Calculated properties

| formula | symmetry | method | remark | E_f [eV per atom] | expt. |
|---|---|---|---|---|---|
| PtSi2As2 | Cc | r²SCAN | - | -0.37 | - |
| scandium gallium nitride ScGa2N3 | Cmc2_1 | HSE | - | -0.93 | - |
| strontium tin telluride SrSn3Te4 | Pm-3m | r²SCAN | - | -0.68 | - |
| P2S2 | P2_1/m | r²SCAN+D4 | - | 0.09 | P4S4 (phase not stated): formation enthalpy -170.5 kJ/mol (298 K) |
| sodium actinium iodide Na3AcI6 | C2 | r²SCAN+rVV10 | - | -1.57 | - |
| Ni9Sn intermetallic | P-3m1 | r²SCAN | - | 0.00 | - |
| TaBr2F2 | Cmmm | r²SCAN+rVV10 | - | -2.16 | - |
| Ga3Si2HSe3 | P-3m1 | r²SCAN+rVV10 | - | -0.43 | - |
| beta-moly disilicide | - | LDA | - | -0.56 | MoSi2 (tetragonal, I4/mmm): formation enthalpy -131.5 kJ/mol |
| ordered Sc0.5In0.5N | R-3m | PET-OMat-S+D3(BJ) (machine-learned potential) | - | -0.99 | - |
| double perovskite Ca2FeMoO6 | - | r²SCAN | - | -2.58 | - |
| HfMoO4(SeO3) | P3 | r²SCAN | - | -2.19 | - |
| Mo2AsB | P-6m2 | PET-OMAD-S (machine-learned potential) | - | -0.22 | - |
| zirconium tantalum carbide ZrTa2C3 | P-3m1 | LDA | doubtful: it includes the strain energy of another functional's geometry | -0.80 | - |
| hafnium zirconium nitride Hf4Zr4N | P-3m1 | r²SCAN | - | -0.43 | - |
| LiPd3 intermetallic | Pm-3m | GGA-PBE | - | -0.27 | - |
| YSc3Ge2C | I4mm | r²SCAN | - | -0.94 | - |
| Pb2WO5 | C2/m | r²SCAN | - | -1.87 | - |
| rubidium metatitanate | Cmce | r²SCAN+rVV10 | - | -2.65 | - |
| Bi2Po | P-3m1 | r²SCAN | - | -0.09 | - |
| Ge3Sn2SiN8 | Pm | GGA-PBEsol | doubtful | -0.20 | - |
| InGa3Al2N6 | Cm | WC | doubtful: it includes the strain energy of another functional's geometry | -0.70 | - |
| LiLaIrIn4 intermetallic | P4/mmm | r²SCAN | - | -0.44 | - |
| potassium silver phosphide K2AgP | Cmcm | AM05 | doubtful: it includes the strain energy of another functional's geometry | -0.31 | - |
| ruthenium osmium boride RuOsB4 | Pmm2 | r²SCAN | - | -0.28 | - |
| Y2CBr2 | P-3m1 | r²SCAN+rVV10 | - | -1.56 | - |
| antifluorite dipotassium telluride | - | PET-OMAD-S (machine-learned potential) | - | -1.00 | - |
| MgPt2Ga | I4/mmm | r²SCAN | - | -0.80 | - |
| ZnCS3 | R-3c | GGA-PBE | doubtful: it includes the strain energy of another functional's geometry | 0.03 | - |
| yttrium aluminum silicide YAlSi2 | P-3m1 | GGA-PBEsol | - | -0.50 | - |
| strontium tin antimonide SrSn2Sb2 | P-3m1 | PET-MAD-S 1.6 (machine-learned potential) | - | -0.34 | - |
| PuB4 | P4/mbm | GGA-PBE | - | -0.52 | - |